Crystal & Space group & System & Method & Remark & Result \\
\hline
AgInRuH$_{6}$ & P312, #149 & on the lattice of KInRuH6 & PBEsol & doubtful: a control may not isolate what it is meant to, or may not be quite as described & D(E) averaged from about 0.2 eV below to about 0.2 eV above E$_{F}$ 0.160 states/eV per atom \\
Mn$_{2}$AgAl$_{3}$ & P4/mmm, #123 & -4.5% uniaxial strain along [001] & PBEsol & - & D(E) averaged from about 0.2 eV below to about 0.2 eV above E$_{F}$ 0.595 states/eV per atom; spin polarization around the Fermi energy -43.26 %; maximum atom-resolved spin moment 1.901 Bohr magnetons; MAE per atom (> 0 for easy axis) 0.085 meV per atom; magnetocrystalline anisotropy constant K (K > 0 for an easy axis) 1.001 MJ/m³; element-resolved orbital moment for the most magnetic element 0.032 Bohr magnetons \\
La$_{2}$Ge$_{2}$S & R$\bar{3}$m, #166 & - & PBEsol & - & D(E) averaged from about 0.2 eV below to about 0.2 eV above E$_{F}$ 0.360 states/eV per atom \\
RhCo3 & P-6m2 & -0.5% uniaxial strain along [0001] & LDA & - & D(E) averaged from about 0.2 eV below to about 0.2 eV above E$_{F}$ 1.333 states/eV per atom; average Fermi velocity 2.542 10⁵ m/s; spin polarization around the Fermi energy -0.92 %; maximum atom-resolved spin moment 1.628 Bohr magnetons \\
La6Co2Mn & P-31m & - & PBEsol & doubtful & D(E) averaged from about 0.2 eV below to about 0.2 eV above E$_{F}$ 0.959 states/eV per atom \\
SrCu$_{4}$As$_{2}$ & R$\bar{3}$m, #166 & - & HSE12s & - & D(E) averaged from about 0.2 eV below to about 0.2 eV above E$_{F}$ 0.095 states/eV per atom \\
NbPtS4 & P2/m & - & LDA & - & D(E) averaged from about 0.2 eV below to about 0.2 eV above E$_{F}$ 0.593 states/eV per atom \\
MnRhCoGe & F$\bar{4}$3m, #216 & -2% uniaxial strain along [111] & AM05 & - & D(E) averaged from about 0.2 eV below to about 0.2 eV above E$_{F}$ 0.315 states/eV per atom; average Fermi velocity 5.302 10⁵ m/s; spin polarization around the Fermi energy 66.58 %; maximum atom-resolved spin moment 3.237 Bohr magnetons \\
BaZnGa$_{2}$Al & I$\bar{4}$m2, #119 & -2% uniaxial strain along [001] & PBEsol & - & D(E) averaged from about 0.2 eV below to about 0.2 eV above E$_{F}$ 0.350 states/eV per atom; elastic strain energy 2.017 meV per atom; σ (uniaxial, tension positive) -1.392 GPa \\
Sc$_{3}$Al$_{4}$Ge$_{2}$ & P$\bar{6}$2m, #189 & - & r²SCAN & - & D(E) averaged from about 0.2 eV below to about 0.2 eV above E$_{F}$ 0.486 states/eV per atom \\
Co$_{3}$Al$_{2}$ & P4/mmm, #123 & - & PBEsol & doubtful & D(E) averaged from about 0.2 eV below to about 0.2 eV above E$_{F}$ 0.678 states/eV per atom; spin polarization around the Fermi energy -28.65 % \\
Ag$_{5}$In$_{2}$Sn$_{2}$ & P$\bar{1}$, #2 & (001) facet, 11.2 Å film & r²SCAN & - & D(E) averaged from about 0.2 eV below to about 0.2 eV above E$_{F}$ 0.304 states/eV per atom \\
ZrTaRh$_{2}$ & P4/mmm, #123 & - & HSE06 & - & D(E) averaged from about 0.2 eV below to about 0.2 eV above E$_{F}$ 0.521 states/eV per atom; average Fermi velocity 3.963 10⁵ m/s; C$_{11}$ 176.6 GPa; C$_{12}$ 209.9 GPa; C$_{13}$ 149.2 GPa; C$_{33}$ 312.0 GPa \\
SrPtGa$_{2}$Si & I4mm, #107 & at 7.5 GPa & r²SCAN & - & D(E) averaged from about 0.2 eV below to about 0.2 eV above E$_{F}$ 0.355 states/eV per atom \\
Zr$_{4}$CN$_{3}$ & R$\bar{3}$m, #166 & - & AM05 & - & D(E) averaged from about 0.2 eV below to about 0.2 eV above E$_{F}$ 0.307 states/eV per atom \\
B11 TiAg & - & +1.6% uniaxial strain along [110] & HLE17 & - & D(E) averaged from about 0.2 eV below to about 0.2 eV above E$_{F}$ 0.762 states/eV per atom \\
L12 PtPd$_{3}$ & Pm$\bar{3}$m, #221 & - & HISS & - & D(E) averaged from about 0.2 eV below to about 0.2 eV above E$_{F}$ 1.087 states/eV per atom; average Fermi velocity 3.633 10⁵ m/s \\
ZnLaScCd & F$\bar{4}$3m, #216 & - & PBEsol & - & D(E) averaged from about 0.2 eV below to about 0.2 eV above E$_{F}$ 1.292 states/eV per atom; average Fermi velocity 2.419 10⁵ m/s; G$_{H}$ 21.58 GPa; Young's modulus E in the Hill approximation 57.96 GPa; C$_{11}$ 77.71 GPa; C$_{12}$ 53.52 GPa \\
Sn$_{2}$PbSi & R3m, #160 & on the lattice of Sn2GeSi & r²SCAN & - & D(E) averaged from about 0.2 eV below to about 0.2 eV above E$_{F}$ 0.179 states/eV per atom \\
Y$_{4}$Sc & I4/m, #87 & - & PBEsol & - & D(E) averaged from about 0.2 eV below to about 0.2 eV above E$_{F}$ 1.552 states/eV per atom; G$_{H}$ 24.00 GPa; Young's modulus E in the Hill approximation 60.84 GPa; C$_{11}$ 69.15 GPa; C$_{12}$ 27.48 GPa; C$_{13}$ 34.14 GPa \\
BaAl$_{2}$C$_{2}$ & P$\bar{3}$m1, #164 & on the lattice of SrAl2C2 & PBEsol & - & D(E) averaged from about 0.2 eV below to about 0.2 eV above E$_{F}$ 0.217 states/eV per atom \\
Fe$_{2}$NiB$_{3}$ & R32, #155 & on the lattice of Fe2RuB3 & HISS & - & D(E) averaged from about 0.2 eV below to about 0.2 eV above E$_{F}$ 0.290 states/eV per atom; spin polarization around the Fermi energy -17.01 %; maximum atom-resolved spin moment 2.274 Bohr magnetons \\
zirconium tin carbide & P6$_{3}$/mmc, #194 & on the lattice of Zr2GeC & r²SCAN+SOC & doubtful & D(E) averaged from about 0.2 eV below to about 0.2 eV above E$_{F}$ 0.309 states/eV per atom \\
NbMoB & Cmcm, #63 & - & r²SCAN & - & D(E) averaged from about 0.2 eV below to about 0.2 eV above E$_{F}$ 0.379 states/eV per atom \\